Calculated properties

1. cadmium thiogallate (CdGa₂S₄): r2SCAN meta-GGA (remark: signs depend on the cell's orientation) d14 coefficient for second-harmonic generation 16.3 pm/V, d31 coefficient for second-harmonic generation -2.51 pm/V
2. cesium rubidium neptunium sulfide (CsRb₂Np₃S₈) (R3m): r2SCAN+rVV10 mh (∥ ab) 13 m_0, hole effective mass along the c axis 23 m_0
3. francium rubidium sulfide (Fr₃RbS₂) (P-4m2): r2SCAN+rVV10 shifted to the HSE06 gap static index of refraction (electronic only) 1.92, electronic part of the relative permittivity (εel) 3.69, refractive index at 589 nm 2.02, birefringence Δn at long wavelengths 0.000, birefringence Δn at 589 nm 0.001, lowest photon energy with direct absorption coefficient α_dir ≥ 1 μm⁻¹ 3.04 eV
4. Pd-Pt compound Pd₄Pt (I4/m): r2SCAN meta-GGA L* 88, CIE 1976 a* coordinate 1, colour coordinate b* 3, chroma (C*ab) 3
5. NaIn(SeO₄)₂ (C2/m): r2SCAN meta-GGA me* along b 0.38 m_0, effective electron mass at 4° to the a* axis 0.56 m_0, electron effective mass in a direction tilted 4 degrees from the c axis 0.75 m_0
6. MgRh2IrC (P4/mmm): r2SCAN meta-GGA elastic shear modulus 109 GPa, elastic modulus 284 GPa, Poisson's ratio 0.30, density 10.9 g/cc, bulk modulus B 230 GPa, universal anisotropy index A^U 0.44
7. Sr2MgMoO6 (Fm-3m), no spin: r2SCAN meta-GGA E_f -2.91 eV atom⁻¹
8. hafnium platinum sulfide (Hf₂PtS₆) (P-3m1), As incorporated on the S sublattice (As_{S}) (site 3 of 3), 1 of 24 replaced: optPBE-vdW substitution energy E_sub 2.92 eV
9. Cr-Rh-Al compound CrRh₅Al₄ (P4/mmm): r2SCAN meta-GGA bulk modulus 204 GPa
10. copper magnesium rhodium fluoride (CuMgRhF₆) (P4₂nm): r2SCAN meta-GGA K/G 3.80, longitudinal wave velocity 5.47 km/s, shear wave velocity 2.41 km/s, mean sound speed 2.72 km/s, Debye temperature θD 356 K, κL,min 1.1 W/(m K)
11. Sc-Mg-Rh compound Sc₂MgRh₃ (P-3m1): r2SCAN meta-GGA Im ε_inter at ħω = 3 eV 7.9, Im ε_inter at ħω = 5 eV 13
12. Zn₈TeSe₇ (F-43m), (110) face, Zn₄Se₄-terminated, with Zn₄TeSe₃ beneath, from the bulk band edges: r2SCAN meta-GGA surface EA 4.14 eV
13. TaNb₃AsP₃ (Cm): GGA-PBEsol atomic volume 15.9 Å³ per atom
14. Ag₂CdGeS₄ (I-42m), -2% uniaxial deformation along [100]: GGA-PBEsol strain energy 0.818 meV atom⁻¹, σ (uniaxial, tension positive) -0.573 GPa
15. Fe3Pd5 (Cmmm), spins alternating (100) planes: v2-sregTM average DOS within approximately ±0.4 eV of the Fermi level 0.836 states/eV per atom, max. atomic spin moment ms 3.251 μB
16. melt-quenched amorphous Si₂₀.₅Sr₁₁.₅Al₉O₄₅.₅N₁₃.₆: r2SCAN+rVV10 (remark: a learned potential made the glass) density 3.268 g/cc, Young's modulus E 85.071 GPa, mean coordination of the cations 4.831, average bond length d_avg 2.079 angstrom, formation energy per atom (E_form) -2.695 eV atom⁻¹
17. LaTaO₄ (lanthanum tantalate) (Cmc2₁): r2SCAN meta-GGA (remark: signs depend on the cell's orientation) piezoelectric constant d15 4.9 pC/N, piezoelectric constant d24 20.4 pC/N, piezoelectric constant d31 6.5 pC/N, piezoelectric constant d32 4.4 pC/N, piezoelectric constant d33 -15.4 pC/N
18. niobium nickel carbide (Nb₃Ni₃C) (Fd-3m): GGA-PBEsol E_f -0.35 eV atom⁻¹
19. Sc-Pt-Sn compound Sc₆PtSn₂ (P-62m): r2SCAN meta-GGA Pt atomic magnetic moment μ(Pt) 0.07 μB, Sn atomic magnetic moment μ(Sn) -0.05 μB
20. PtCoO₂(0001) on top of Ca₄Bi₂O(001): r2SCAN+rVV10 smallest cross-interface atomic separation 2.62 angstrom, interface dipole 2.54 eV
21. rubidium europium fluoride (RbEu₃F₁₀) (Fm-3m): HSE06 hybrid DFT theoretical E_gap 5.12 eV
22. H₄PbNCl₃ (R3): rev-vdW-DF2 C33 37.60 GPa, C44 9.20 GPa, isotropic Poisson ratio (VRH) 0.401, polycrystalline P-wave velocity 3.323 km/s, transverse acoustic velocity vT in polycrystalline form 1.354 km/s, Debye temperature derived from elastic moduli 169.9 K
23. Sr₃TeO₆ (strontium orthotellurate) (P-1): r2SCAN + spin-orbit coupling hole-band spin splitting 0.00 meV, valence-band spin-splitting strength αv 0.00 eV Å, spin-orbit-induced spin splitting in the conduction band 0.00 meV, conduction-band spin-splitting coefficient α 0.00 eV Å
24. barium iridium fluoride (BaIr₂F₁₂) (P-1): r2SCAN+rVV10 mean Ir spin magnetic moment including the spin polarization it induces 2 μB